Computed values

At the r2SCAN level, Ag2Au2Ga3 (C2/m) shows a first-neighbor distance r(Ga–Ga) of 2.54 angstrom, a minimum gold–gallium bond distance d_min of 2.57 angstrom and a minimum silver–gallium bond distance d_min of 2.78 angstrom.
At the r2SCAN level, Ni6GaTe2 (I4mm) shows a minimum nickel–gallium bond distance d_min of 2.47 angstrom, a minimum nickel–tellurium bond distance d_min of 2.47 angstrom and a first-neighbor distance r(Ni–Ni) of 2.48 angstrom.
At the r2SCAN level, Hf2ZrTaN (P4/mmm) shows a minimum hafnium–nitrogen bond distance d_min of 2.21 angstrom, a minimum zirconium–nitrogen bond distance d_min of 2.27 angstrom and a minimum zirconium–tantalum bond distance d_min of 3.13 angstrom.
At the r²SCAN+rVV10 level, C14H19IN2 (P-1) shows a minimum carbon–hydrogen bond distance d_min of 1.08 angstrom, a minimum carbon–nitrogen bond distance d_min of 1.34 angstrom, a first-neighbor distance r(C–C) of 1.36 angstrom and a minimum hydrogen–iodine bond distance d_min of 2.85 angstrom.
At the r²SCAN+rVV10 level, Y3P2Te (P6_3/mmc) shows a minimum yttrium–phosphorus bond distance d_min of 2.76 angstrom and a minimum yttrium–tellurium bond distance d_min of 3.14 angstrom.
According to r2SCAN, MgPt5Si (P4/mmm) has a minimum platinum–silicon bond distance d_min of 2.44 angstrom and a minimum magnesium–platinum bond distance d_min of 2.77 angstrom.
According to r²SCAN+rVV10, La3CTe (P2_1/m) has a minimum lanthanum–carbon bond distance d_min of 2.50 angstrom and a minimum lanthanum–tellurium bond distance d_min of 3.27 angstrom.
According to r²SCAN+U, SrLaMnSnO6 (P1) has a minimum manganese–oxygen bond distance d_min of 1.93 angstrom, a minimum tin–oxygen bond distance d_min of 2.02 angstrom, a minimum lanthanum–oxygen bond distance d_min of 2.42 angstrom and a minimum strontium–oxygen bond distance d_min of 2.50 angstrom.
According to r2SCAN, Ti6WAl5 (Cmmm) has a minimum titanium–aluminum bond distance d_min of 2.72 angstrom and a minimum titanium–tungsten bond distance d_min of 2.73 angstrom.
At the r2SCAN level, CaSc2GaO (P4/mmm) shows a minimum scandium–oxygen bond distance d_min of 2.20 angstrom, a minimum calcium–oxygen bond distance d_min of 2.30 angstrom and a minimum calcium–gallium bond distance d_min of 3.11 angstrom.
According to r²SCAN+rVV10, CsAgCeBr6 (P-31c) has a minimum cerium–bromine bond distance d_min of 2.79 angstrom, a minimum silver–bromine bond distance d_min of 2.84 angstrom and a minimum cesium–bromine bond distance d_min of 3.56 angstrom.
At the r2SCAN level, FeAl5 (I4/mcm) shows a minimum iron–aluminum bond distance d_min of 2.38 angstrom.
According to r2SCAN, LaScPd4 (Cmcm) has a minimum scandium–palladium bond distance d_min of 2.75 angstrom, a first-neighbor distance r(Pd–Pd) of 2.78 angstrom and a minimum lanthanum–palladium bond distance d_min of 2.92 angstrom.
According to r2SCAN, NiCr3(SO4)6 (R3) has a minimum sulfur–oxygen bond distance d_min of 1.45 angstrom, a minimum chromium–oxygen bond distance d_min of 1.93 angstrom and a minimum nickel–oxygen bond distance d_min of 2.01 angstrom.
According to r²SCAN+rVV10, FeNbSe3 (P2_1/m) has a minimum iron–selenium bond distance d_min of 2.35 angstrom and a minimum niobium–selenium bond distance d_min of 2.58 angstrom.
At the r2SCAN level, Nb3Mo2Ru (Cmmm) shows a minimum niobium–molybdenum bond distance d_min of 2.76 angstrom and a minimum niobium–ruthenium bond distance d_min of 2.76 angstrom.
According to r2SCAN, La3InGa3 (C2/m) has a first-neighbor distance r(Ga–Ga) of 2.62 angstrom, a minimum indium–gallium bond distance d_min of 2.79 angstrom and a minimum lanthanum–gallium bond distance d_min of 3.20 angstrom.
At the r²SCAN+rVV10 level, BaRh2Bi2 (I4/mmm) shows a minimum rhodium–bismuth bond distance d_min of 2.67 angstrom and a minimum barium–bismuth bond distance d_min of 3.72 angstrom.
According to r2SCAN, TiRuSb (Pnma) has a minimum ruthenium–antimony bond distance d_min of 2.60 angstrom and a minimum titanium–ruthenium bond distance d_min of 2.72 angstrom.
At the r2SCAN level, MgZrZn (I4mm) shows a minimum magnesium–zinc bond distance d_min of 2.83 angstrom and a minimum zirconium–zinc bond distance d_min of 2.87 angstrom.
At the r2SCAN level, Ti3Pd4Zn4 (Immm) shows a first-neighbor distance r(Zn–Zn) of 2.66 angstrom, a minimum palladium–zinc bond distance d_min of 2.67 angstrom and a minimum titanium–palladium bond distance d_min of 2.69 angstrom.
At the r2SCAN level, HgNiO (Cmmm) shows a minimum nickel–oxygen bond distance d_min of 1.90 angstrom and a first-neighbor distance r(Hg–Hg) of 2.78 angstrom.
According to r2SCAN, La3PtSi2 (Pnma) has a minimum platinum–silicon bond distance d_min of 2.59 angstrom and a minimum lanthanum–platinum bond distance d_min of 3.03 angstrom.
At the r2SCAN level, Ag3SbS4 (I-42m) shows a minimum antimony–sulfur bond distance d_min of 2.38 angstrom and a minimum silver–sulfur bond distance d_min of 2.54 angstrom.
According to r2SCAN, LuCu6O8I (Fm-3m) has a minimum copper–oxygen bond distance d_min of 1.92 angstrom, a minimum lutetium–oxygen bond distance d_min of 2.28 angstrom and a minimum copper–iodine bond distance d_min of 3.25 angstrom.
At the r2SCAN level, Ca8In2Bi (Immm) shows a minimum calcium–bismuth bond distance d_min of 3.23 angstrom, a minimum calcium–indium bond distance d_min of 3.36 angstrom and a first-neighbor distance r(Ca–Ca) of 3.38 angstrom.
At the r2SCAN level, rock-salt AgF shows a minimum silver–fluorine bond distance d_min of 2.46 angstrom.
At the r²SCAN+rVV10 level, Ba2SnTe2F2 (P-4m2) shows a minimum barium–fluorine bond distance d_min of 2.66 angstrom and a minimum tin–tellurium bond distance d_min of 3.09 angstrom.
At the r2SCAN level, ordered Ba0.4Sr0.6Nb2O6 (P1) shows a minimum niobium–oxygen bond distance d_min of 1.82 angstrom, a minimum strontium–oxygen bond distance d_min of 2.58 angstrom and a minimum barium–oxygen bond distance d_min of 2.71 angstrom.
At the r2SCAN level, α-TiAu shows a minimum titanium–gold bond distance d_min of 2.72 angstrom.
According to r2SCAN, CaCuGe2 (Cmcm) has a minimum copper–germanium bond distance d_min of 2.36 angstrom and a minimum calcium–copper bond distance d_min of 3.15 angstrom.
At the r2SCAN level, CaInGaSn (Pmmm) shows a minimum calcium–gallium bond distance d_min of 3.20 angstrom and a minimum indium–tin bond distance d_min of 3.20 angstrom.